compound & symmetry & functional & remark & result \\
\hline
clinopyroxene CaCoGe$_2$O$_6$ & - & PBEsol+DMFT at 600 K & - & proportion of states on the magnetic ions at the poorer edge of the DMFT band gap, defined as 0 if the gap is absent or set by a broad band 9 % \\
Fe5Co2 & C2/m & r2SCAN meta-GGA & - & elastic tensor component C$_{11}$ 335 GPa; elastic tensor component C$_{12}$ 128 GPa; elastic tensor component C$_{13}$ 117 GPa; elastic tensor component C$_{22}$ 341 GPa; elastic tensor component C$_{23}$ 114 GPa; elastic tensor component C$_{33}$ 348 GPa \\
Mo$_2$CoIr & No. 25 & r2SCAN meta-GGA & - & electron occupation of the 4d subshell per molybdenum atom 5.3; normalized first moment of the occupied Mo 4d projected density of states about E$_F$ -2.70 eV; electron occupation of the 3d subshell per cobalt atom 7.7; normalized first moment of the occupied Co 3d projected density of states about E$_F$ -2.28 eV; electron occupation of the 5d subshell per iridium atom 7.8; normalized first moment of the occupied Ir 5d projected density of states about E$_F$ -3.63 eV \\
amorphous Zr66Si34 & - & r2SCAN meta-GGA & a learned potential made the glass; not converged & thermopower S at T = 300 K 0.1 μV/K \\
AgMgVCl6 & P-31c & r²SCAN+U & - & in-plane electron effective mass m*$_{ab}$ 19 mₑ; electron m* (∥ c) 14 mₑ \\
LiEuP$_4$O$_{12}$ (lithium europium tetraphosphate) & No. 15 & r2SCAN meta-GGA & - & E$_{form}$ -2.57 eV atom⁻¹ \\
Mg$_3$Ni$_9$GeC$_2$ & No. 164 & r2SCAN meta-GGA & - & electric field gradient V$_{zz}$ at Ge -16.3 ×10²¹ V/m²; quadrupole asymmetry parameter for germanium 0.00; magnitude of the Ge quadrupole coupling constant 77.3 MHz; highest ν$_{NQR}$(Ge) 12.9 MHz; electric field gradient V$_{zz}$ at C -0.27 ×10²¹ V/m²; quadrupole asymmetry parameter for carbon 0.00 \\
Sr$_2$ZnWO$_6$ (strontium zinc tungstate) & No. 14 & r2SCAN meta-GGA & - & rms vibrational amplitude of W in the a direction at 298 K 0.061 Å; b-axis RMS displacement of W at 298 K 0.060 Å; rms vibrational amplitude of O in the a direction at 298 K 0.093 Å; b-axis RMS displacement of O at 298 K 0.098 Å; 298 K rms displacement ⟨u_c²⟩^(1/2) of oxygen atoms 0.096 Å \\